Calculated properties

Within r²SCAN+rVV10, EuCs2Cl4 (I4/mmm) is found to have a V/N of 37.8 Å³ per atom.
Within r²SCAN+rVV10, chalcopyrite GaCuTe2 is found to have a phononic thermal conductivity κ_ph parallel to the crystallographic a axis at 300 K from the BTE at the r2SCAN level of 13.16 W/mK, a lattice contribution to the thermal conductivity along b at 300 K (Boltzmann transport, r2SCAN meta-GGA) of 13.16 W/mK, a lattice thermal conductivity along [001] at 300 K obtained by solving the BTE with r2SCAN force constants of 13.14 W/mK, a thermal-conductivity-weighted median phonon mean free path at 300 K from r2SCAN BTE calculations of 193.6 nm, a directionally averaged lattice thermal conductivity κ_l at 300 K for a monoisotopic composition (Peierls–Boltzmann equation, r2SCAN) of 13.42 W/mK and a r2SCAN BTE 4ph share of heat-carrying phonon scattering at T = 300 K of 15.9 %. In experiments on it, the thermal conductivity is 0.064 W/(cm K) (chalcopyrite).
BaZn2In2 (I4/mmm) was studied in DFT-r2SCAN, where its enthalpy of formation equals -0.38 eV per atom.
Electrons in Al2SiO5 (Pnnm) was studied in r²SCAN+SOC, where its thermopower at 300 K for a doping level of 1e+18 cm⁻³ equals -395 uV/K, its thermopower at 300 K for a doping level of 1e+19 cm⁻³ equals -205 uV/K and its thermopower at 300 K for a doping level of 1e+20 cm⁻³ equals -64 uV/K.
Conduction-band electrons in Cu2SrGeSe4 (Ama2) was studied in r²SCAN+SOC (remark: The undoped crystal's own electrons and holes change the coefficient by 10 μV/K or more up to 10¹⁸ per cm³ at 900 K, and the second set's often at heavier doping and lower temperature too. Those values hang on the gap, and on giving electrons and holes the same relaxation time. r2SCAN usually makes a gap too narrow. HSE06 gives these bands a gap of 1.70 eV), where its largest ratio of power factor to scattering time at 300 K equals 7.5 ×10¹⁰ W/(m K² s), its largest ratio of power factor to scattering time at 600 K equals 19 ×10¹⁰ W/(m K² s) and its largest ratio of power factor to scattering time at 900 K equals 27 ×10¹⁰ W/(m K² s).
PdCaBaSi3 (Fmmm) was studied in DFT-r2SCAN, where its imaginary part of the interband dielectric function at 3 eV equals 12 and its imaginary part of the interband dielectric function at 5 eV equals 6.1.
MgNb2Rh3 (P4/mmm) was studied in DFT-PBEsol, where its lowest optical phonon frequency at Γ (imaginary shown as negative) equals 85.25 1/cm.
Within HISS+SOC, PdPt5 (Cmmm) is found to have a V/N of 14.9 Å³ per atom.
YSbO4 (P-1) was studied in DFT-r2SCAN, where its Fröhlich α (electrons) equals 1.91, its stabilisation energy of the electron polaron equals 131 meV, its polaronic electron mass equals 0.78 mₑ and its average energy of the polar longitudinal-optic modes equals 67 meV.
IrSc3O7 (C2221) was studied in r²SCAN shifted to the HSE06 gap, where its n(0) equals 2.47, its high-frequency dielectric constant ε_∞ equals 6.09, its n(589 nm) equals 2.67, its long-wavelength birefringence equals 0.078, its birefringence at a wavelength of 589 nm equals 0.281 and its E_onset (direct absorption, α = 1/μm) equals 1.71 eV.
YZn3InO6 (R3m) was studied in DFT-PBEsol, where its Debye temperature derived from elastic moduli equals 372.1 K.
GaBaSi (P-6m2) was studied in DFT-r2SCAN, where its intraband plasma frequency equals 3.49 eV, its Fermi velocity v_F (rms) equals 5.58 ×10⁵ m/s, its resistivity–mean free path product (ρλ) equals 23.0 ×10⁻¹⁶ Ω m², its ħω_p,min equals 2.24 eV, its maximum plasma frequency equals 3.97 eV and its ρ_0λ along the best axis equals 18.0 ×10⁻¹⁶ Ω m².